First-principles data

r2SCAN+rVV10 with HSE06 band edges run on tetragonal zinc silicon arsenide (110) with a tetragonal Ga2AsP(112) [zincblende (110)] overlayer, coincidence cell 2 (remark: not checked against measurements) finished: hole barrier from Ga2AsP into ZnSiAs2 = -0.04 eV, electron barrier from ZnSiAs2 into Ga2AsP = 0.03 eV
r2SCAN run on Ca5Au3 [P63/mcm] finished: L* value = 90, CIE a* = -1, b* (CIELAB color) = 1, chroma in the CIE L*a*b* colour space = 1
PET-MAD-S 1.6 (machine-learned potential) run on ScPdSn [P-62c], neutral missing Pd atom (v_Pd) (10-fold site), 36-site supercell, all Δμ = 0 relative to the elemental phases finished: defect formation enthalpy ΔHf = 2.16 eV
r2SCAN+rVV10 run on rhombohedral boron(10-11) covered by cubic platinum(111) finished: minimum atom–atom distance between film and substrate = 2.05 Å
r2SCAN run on MnNi14Pt [Amm2] finished: magnitude of the spin contribution to the manganese magnetic moment in the presence of SOC = 3.59 μ_B, magnitude of the spin contribution to the platinum magnetic moment in the presence of SOC = 0.31 μ_B, total spin moment M_spin with spin–orbit coupling (SOC) = 14.40 μB per formula unit
r2SCAN run on Sc2PdGa [Fm-3m] finished: interband imaginary permittivity ε″ at 0.5 eV = 15, interband imaginary permittivity ε″ at 0.75 eV = 7.7, interband imaginary permittivity ε″ at 1 eV = 6.3, interband imaginary permittivity ε″ at 1.25 eV = 8.2, interband imaginary permittivity ε″ at 1.5 eV = 8.4, interband imaginary permittivity ε″ at 2 eV = 7.9
r2SCAN+U run on Sr2CuAtO6 [I4/m] finished: (ρλ)_max (worst transport axis) = 497 ×10⁻¹⁶ Ω m²
r2SCAN+rVV10 run on ordered Ba0.75Sr0.25Te [Cmmm], evaluated at temperature T = 600 K finished: cubic-to-harmonic force ratio in percent at classical thermal displacements = 29, 4ph percentage of the scattering rate of heat-carrying modes = 22, percentage contribution of tunneling to thermal conductivity = 8
r2SCAN+D4 run on C4HN5 [P21/c] finished: formation energy from the elements = 0.39 eV/atom
r2SCAN run on zinc-blende SiGe [F-43m], interstitial H next to interstitial O, an ordered alloy finished: pairing energy (energy released on pairing) for (H_i–O_i) (q = +1) formed from H_i (q = +1) + O_i (q = 0) = 0.44 eV, pairing energy (energy released on pairing) for (H_i–O_i) (q = -1) formed from H_i (q = -1) + O_i (q = 0) = 0.26 eV
r2SCAN run on ScTiFe2 [P4/mmm] finished: average volume per atom = 15.4 Å^3/atom
r2SCAN run on BaPdIn2Si [I4mm] finished: In 5p electron count per atom (filled states) = 2.1, band center ε_5p − EF of occupied In states = -3.12 eV, Si 3p electron count per atom (filled states) = 3.1, band center ε_3p − EF of occupied Si states = -2.54 eV
r2SCAN+rVV10 with HSE06 band edges run on stannite-type Cu2CdSnTe4, Mg-on-Cu substitution (Mg_Cu), at the allowed chemical potentials that minimize its formation energy finished: defect formation energy of the +1 charge state for EF at the valence band edge = 0.12 eV, defect formation energy of the 0 charge state for EF at the valence band edge = 0.81 eV
HSE06 with spin–orbit coupling run on Ba2YInTe5 [Cmc2_1], conduction-band electrons finished: S (900 K, doping 1e+18 cm⁻³) = -524 μV K⁻¹, S (900 K, doping 1e+19 cm⁻³) = -329 μV K⁻¹, S (900 K, doping 1e+20 cm⁻³) = -150 μV K⁻¹
r2SCAN+rVV10 with HSE06 band edges run on chalcopyrite MgSnAs2, antisite As on the Sn sublattice (As_Sn) finished: unpaired electron number in the q = +1 state = 0.00, unpaired electron number in the q = 0 state = 1, unpaired electron number in the q = -1 state = 0.00
r2SCAN run on MnIrZn2 [I4/mmm] finished: bulk modulus B0 = 162 GPa
r2SCAN run on Sr3Sn2O7 [I4/mmm] finished: frequency of the highest polar LO mode = 778 cm^-1
HSE06 with spin–orbit coupling run on Ir6Sn5B2 [P-62m] finished: intrinsic thermopower at 300 K with a scattering rate proportional to the density of states = 3 μV K⁻¹, intrinsic thermopower at 600 K with a scattering rate proportional to the density of states = 0 μV K⁻¹, intrinsic thermopower at 900 K with a scattering rate proportional to the density of states = 1 μV K⁻¹
PBEsol run on K2SBr6 [Fm-3m] (remark: without LO-TO splitting) finished: highest-frequency Γ mode without LO–TO splitting = 315 cm^-1
HSE06 run on Cd4SnGe2SiAs8 [P2] finished: calculated direct band gap = 0.68 eV
r2SCAN run on HfZr5N6 [P-62m] finished: density ρ = 7.565 g/cm³, average nearest-neighbor distance = 2.201 Å, lattice parameter a = 5.467 Å, c-axis lattice parameter = 6.095 Å, mean bond length between the N site and its 5 nearest neighbours = 2.246 Å
r2SCAN+rVV10 run on CsLaI4 [Cmc2_1] finished: formation energy from the elements = -1.72 eV/atom
PBEsol run on VCuNi [P-6m2] finished: average DOS within approximately ±0.2 eV of the Fermi level = 0.864 states/eV per atom, mean magnitude of the group velocity on the Fermi surface = 3.008 10⁵ m/s
r2SCAN run on Sc3Ru4Ga [P4/mmm] finished: mean atoms-in-molecules (AIM) basin volume for Sc = 9.9 Å3, mean atoms-in-molecules (AIM) basin volume for Ru = 20.8 Å3, mean atoms-in-molecules (AIM) basin volume for Ga = 12.1 Å3
LAK run on ordered Hf0.2Zr0.8N [I4/mmm], (001) in-plane biaxial strain of +1.2% finished: average DOS within approximately ±0.2 eV of the Fermi level = 0.328 states/eV per atom
LDA (VWN) run on CaAgSeI [R-3m] finished: calculated energy band gap = 1.36 eV
PBEsol run on CrCuTe4 [P2/m], (100) in-plane biaxial strain of -1.5% finished: average DOS within approximately ±0.2 eV of the Fermi level = 0.445 states/eV per atom, degree of spin polarisation around EF = -20.09 %, highest spin magnetic moment among all atomic sites = 2.607 μ_B, strain energy = 3.018 meV atom⁻¹, average in-plane normal stress (+ tensile, − compressive) = -1.233 GPa
r2SCAN run on MgGeBi2 [P4/mmm] finished: formation energy from the elements = 0.21 eV/atom
r2SCAN+rVV10 with HSE06 band edges run on zinc-blende magnesium selenide, Cu-on-Mg substitution (Cu_Mg) finished: full width at half maximum of the emission band at 300 K for electron capture at charge 0 = 0.31 eV
B3PW91 run on Ag2Hg2P2Se5S3 [P1] (remark: doubtful: it includes the strain energy of another functional's geometry) finished: enthalpy of mixing ΔH_mix from the Pc end members AgHgPS4 and AgHgPSe4 = 2.588 meV atom⁻¹
r2SCAN run on monoclinic hafnium(IV) oxide [P2_1/c], Ba–W defect pair (Ba_Hf–W_Hf) (remark: some electrons of Ba_Hf–W_Hf(-3) may be the host's own) finished: charge-state transition level (2−/3−) referenced to the VBM = 4.67 eV
r2SCAN run on SrLa2MgIr [P4/mmm] finished: average volume per atom = 34.1 Å^3/atom